First-principles data

| Formula | Symmetry | Theory | Result |
|---|---|---|---|
| Sr2N | P-3m1 | r2SCAN meta-GGA | unit cell volume 89.52 Å³; number of formula units Z 1; volume per atom 29.84 Å³ |
| monoclinic tantalum niobium oxide TaNbO₅ | No. 10 | DFT (PBEsol) | unit cell volume (14 atoms) 192.5 Å³ |
| hexagonal yttrium hexacyanocobaltate(III) (YCo(CN)₆) | No. 194 | DFT-LDA | unit cell volume (28 atoms) 592.2 Å³ |
| tetragonal cesium manganese chloride Cs₃MnCl₅ | No. 140 | DFT (PBE) | unit cell volume 1340 Å³; number of atoms in the cell 36 |
| trigonal zirconium niobium vanadium nitride Zr₂NbVN₄ | No. 156 | r2SCAN meta-GGA | unit cell volume (Z = 1) 86.60 Å³; volume per atom 10.82 Å³ |
| cubic magnesium zinc silicide MgZnSi | No. 216 | HISS | unit cell volume 224.2 Å³; number of atoms in the cell 12 |
| orthorhombic vanadium disilicide (VSi₂) | No. 70 | r2SCAN meta-GGA | unit cell volume (24 atoms) 300.2 Å³; volume per atom 12.51 Å³ |
| orthorhombic zirconium tin oxide Zr₂SnO₅ | No. 59 | r2SCAN meta-GGA | unit cell volume 214.2 Å³; number of atoms in the cell 16 |
| monoclinic francium silver copper selenide FrAg₂CuSe₂ | No. 12 | r2SCAN+rVV10 | unit cell volume 381.8 Å³; number of formula units Z 2 |
| NaFe5WO11 | P63mc | r2SCAN+U | unit cell volume 405.7 Å³; number of atoms in the cell 36 |
| monoclinic C1 N4 Na4 Si1 | No. 12 | DFT-LDA | unit cell volume (Z = 2) 267.9 Å³ |
| trigonal Al1 As1 N1 Sb1 | No. 156 | DFT-LDA | unit cell volume (4 atoms) 79.36 Å³; volume per atom 19.84 Å³ |
| Ta3NbCo4Si4 | P-43m | HSE06 hybrid DFT | unit cell volume 172.9 Å³; number of atoms in the cell 12 |
| hexagonal Bi1 Na3 Sb2 Sr3 | No. 189 | PET-OMat-S (machine-learned potential) | unit cell volume (9 atoms) 296.6 Å³; volume per atom 32.95 Å³ |
| Mg3VN2Se2 | P21/c | r2SCAN+rVV10 | unit cell volume 483.8 Å³; number of atoms in the cell 32 |
| monoclinic potassium tin hydride KSnH₃ | No. 8 | r2SCAN+rVV10 | unit cell volume (Z = 2) 197.4 Å³ |
| rhombohedral Al1 Se3 Si1 | No. 148 | r2SCAN+rVV10 | unit cell volume (hexagonal axes) 678.3 Å³; number of atoms in the cell 30; volume per atom 22.61 Å³ |
| cubic lanthanum dihydride | - | BLYP | unit cell volume (Z = 4) 188.6 Å³ |
| Ta2Ru2SiGe | Pm | HISS | unit cell volume 89.25 Å³; number of formula units Z 1 |
| hexagonal barium beryllium oxide BaBe₃O₄ | No. 182 | r2SCAN meta-GGA | unit cell volume (Z = 2) 172.8 Å³; volume per atom 10.80 Å³ |
| hexagonal magnesium dibromide (MgBr₂) | No. 194 | vdW-DF-cx | unit cell volume (Z = 2) 193.0 Å³ |
| orthorhombic ScTi₂Ru₃ intermetallic | No. 65 | r2SCAN meta-GGA | unit cell volume (12 atoms) 179.9 Å³; volume per atom 14.99 Å³ |
| rock-salt stannous telluride | - | HISS | unit cell volume (8 atoms) 260.3 Å³ |
| monoclinic Ag1 Cu3 S8 Sb4 | No. 6 | PET-MAD-S 1.6 (machine-learned potential) | unit cell volume (Z = 1) 346.6 Å³; volume per atom 21.66 Å³ |